First-principles data

Within HSE06, V2CoIrSi2 in P-4m2 is found to have a unit cell volume (Z = 2) of 169.0 Å³.
Within PBE, Mg2NiN2 in I4/mmm is found to have a conventional cell volume (Z = 2) of 115.2 Å³.
Within r2SCAN, Sr4CoO5 in Cmcm is found to have a conventional cell volume (Z = 4) of 636.0 Å³.
Within BEEF-vdW, Co2B in I4/mcm is found to have a volume of the unit cell (Z = 4) of 106.2 Å³.
Hf3PdCoPtAl3 in P-6 was studied in PET-OMat-S (machine-learned potential), where its unit cell volume (9 atoms) equals 152.1 Å³.
Within PBE, FeCo2Ni in P4/mmm is found to have a cell volume of 44.36 Å³, a number of atoms in the cell of 4 and a volume per atom of 11.09 Å³.
Within LDA, Pb2Cd2SeSTe2 in Pm is found to have a volume of the unit cell (8 atoms) of 209.7 Å³.
Within PBEsol, La2Ni2Ga in C2/c is found to have a cell volume V (20 atoms) of 393.7 Å³.
Within r2SCAN, Pd6PtAg in P4/mmm is found to have a cell volume of 122.0 Å³ and a number of formula units Z of 1.
Within r2SCAN, Li4MgZnCd2As4 in I-42m is found to have a conventional cell volume of 468.3 Å³, a number of formula units Z of 2 and a volume per atom of 19.51 Å³.
InGa3Al2N6 in R3 was studied in r2SCAN, where its unit cell volume (hexagonal axes, 36 atoms) equals 420.5 Å³.
Ir3CuAl12 in Pmm2 was studied in PET-OMat-S (machine-learned potential), where its unit cell volume equals 250.1 Å³, its number of formula units Z equals 1 and its volume per atom equals 15.63 Å³.